Formula & Space group & System & observed & Functional & Result \\
\hline
CuTeSeBr & P21/c & temperature: 300 & - & Boltzmann equation in r²SCAN+rVV10 & lattice thermal conductivity (κxx + κyy + κzz)/3 at room temperature (r2SCAN, BTE) 1.10 W/mK; lattice thermal conductivity along the least conductive direction at room temperature (BTE, r2SCAN) 0.59 W/mK; lattice thermal conductivity anisotropy ratio κ_max/κ_min at room temperature (BTE, r2SCAN) 2.70; mean fractional phonon linewidth at room temperature from r²SCAN Boltzmann transport calculations 2.71 %; ratio of coherence conductivity κc to total lattice thermal conductivity κL at room temperature (BTE with the r2SCAN functional) 7.36 % \\
3C-AlN & - & temperature: 300 & AlN (P63mc): thermal conductivity 180 W/(m K) (substrate ceramic) & Boltzmann equation in r²SCAN & lattice thermal conductivity (κxx + κyy + κzz)/3 at room temperature (r2SCAN, BTE) 312.84 W/mK; lowest directional κL at room temperature (r2SCAN) 312.8 W/mK; lattice thermal conductivity anisotropy ratio κ_max/κ_min at room temperature (BTE, r2SCAN) 1.00; mean fractional phonon linewidth at room temperature from r²SCAN Boltzmann transport calculations 0.20 %; ratio of coherence conductivity κc to total lattice thermal conductivity κL at room temperature (BTE with the r2SCAN functional) 1.00 % \\
NiPS & Pbcn & temperature: 300 & - & Boltzmann equation in r²SCAN+rVV10 & lattice thermal conductivity (κxx + κyy + κzz)/3 at room temperature (r2SCAN, BTE) 18.81 W/mK; minimum over directions of the lattice thermal conductivity (LTC) at room temperature using r²SCAN with a dispersion correction 1.77 W/mK; lattice thermal conductivity anisotropy ratio κ_max/κ_min at room temperature (BTE, r2SCAN) 16.86; mean relative phonon linewidth at room temperature (dispersion-corrected r2SCAN) 0.6 %; ratio of coherence conductivity κc to total lattice thermal conductivity κL at room temperature (BTE with the r2SCAN functional) 0.93 % \\